Simulation summary

DFT-r2SCAN run on Tb2SeS (space group R3m) (remark: 4f moments left out) finished: net moment per formula unit = 0.00 μB
DFT-HSE06 run on Mg₃Zn₃N₄ (space group I2₁3) finished: net moment per formula unit = 0.00 μB
DFT-r2SCAN run on ThCoGe₂ (space group Cmcm) finished: net moment per formula unit = 0.00 μB
DFT-HSE06 run on BaMoWO₆ (space group P3̄1m) (remark: doubtful: a missing or small moment may come from starting with too little spin, or none; another spin order may be lower) finished: net moment per formula unit = 1.22 μB
DFT-PBE run on LaGdFeGe2 (space group C2/m) finished: net moment per formula unit = 0.00 μB
r2SCAN+rVV10 run on LiSr2As (space group R3m) finished: net moment per formula unit = 0.00 μB
DFT-r2SCAN run on Er₄Ni₃Ir (space group Pmm2) (remark: 4f moments left out) finished: net moment per formula unit = 0.00 μB
DFT-r2SCAN run on Co3Se4 (space group Cmce) finished: net moment per formula unit = 2.74 μB
DFT-r2SCAN run on NbNiAs (space group Pnma) finished: net moment per formula unit = 0.00 μB
DFT-PBE run on MgTiOsSi (space group F4̄3m) finished: net moment per formula unit = 0.00 μB
r2SCANh run on TlBiSe₂ (space group R3̄m) finished: net moment per formula unit = 0.00 μB
DFT-PBEsol run on MnRu₂CoGe₂ (space group P3m1) (remark: another spin order may be lower) finished: net moment per formula unit = 4.04 μB
r2SCAN+rVV10 run on BeGe₂P₂ (space group P3̄m1) finished: net moment per formula unit = 0.00 μB
v2-sregTM run on Ca₃Zn₅Ru₂O₁₂ (space group R32) (remark: another spin order may be lower) finished: net moment per formula unit = 4.00 μB
r2SCAN+rVV10 run on KAg2TaSe4 (space group Ama2) finished: net moment per formula unit = 0.00 μB
DFT-r2SCAN run on InAlBi2 (space group I-42d) finished: net moment per formula unit = 0.00 μB